Calculations on orthorhombic Sb₂Se₃(100) with a hexagonal Nb₄AlC₃(0001) overlayer with r2SCAN+rVV10 (remark: this method failed a lab check: work of separation) yield an interfacial work of separation of 2.51 J m⁻². Calculations on P4mm BaTiO3(100) on Amm2 KNbO3(100) with r2SCAN+rVV10 yield an interfacial work of separation of 1.14 J m⁻², a shortest film–substrate distance of 2.00 Å and a potential step due to the interface dipole of 2.62 eV.